Simulation summary

MoSi7Se8S7F (P1) by a learned potential, harmonic, at constant volume, without any electrons' part, on a structure that the potential relaxed and DFT didn't → harmonic heat capacity at 298 K by a learned potential 506 J/(mol K)